compound  symmetry  theory  result
Cr₂OSeI₂  Pmm2  DFT-LDA  unit cell volume 134.9 Å³; number of formula units Z 1
PtNi₂Ge  I4̄m2  MS-PBEl  unit cell volume 98.86 Å³; number of formula units Z 2
In₂O  Fd3̄m  r2SCAN meta-GGA  cell volume 1431 Å³; number of atoms in the cell 24
Ca₆Al₃GaAs₈  P1  r2SCAN meta-GGA  cell volume 435.8 Å³; number of formula units Z 1
ZnNbN  Pmm2  r2SCAN meta-GGA  volume of the unit cell (Z = 3) 111.4 Å³
Cd₂SnSiAs₄  Ama2  DFT (PBEsol)  volume of the unit cell 830.1 Å³; number of formula units Z 4
Ca₄In₂O  I4₁/amd  r2SCAN meta-GGA  cell volume V (28 atoms) 668.9 Å³
InAlB2N4  P3m1  DFT-LDA  cell volume V (8 atoms) 71.87 Å³
Ba₂AgPd₃Al₄  P4̄m2  PET-OMAD-S (machine-learned potential)  unit-cell volume (10 atoms) 212.6 Å³
Sc₄AsP₃  Pm3̄m  PET-OMat-S (machine-learned potential)  cell volume 154.3 Å³; number of formula units Z 1
NaAuBaTe₂  P2/c  r2SCAN meta-GGA  cell volume V 361.4 Å³; number of atoms in the cell 10; volume per atom 36.14 Å³
Sc3PTe2  I4/mmm  HSE06 hybrid DFT  volume of the conventional unit cell (Z = 2) 277.8 Å³